DFT results

Ta6CrRu (space group I4/mmm, #139) by r²SCAN → DOS at the Fermi level (SOC included) 0.59 per eV per atom, cohesive energy including spin-orbit coupling 6.98 eV atom⁻¹
CaYAg2Ga4 (space group Amm2), -4.5% uniaxial strain along [100] by GGA-PBEsol → near-Fermi-level density of states (DOS, window half-width ≈ 0.2 eV) 0.293 states/eV per atom, strain energy 13.34 meV per atom, axial stress under uniaxial loading (tensile positive) -4.927 GPa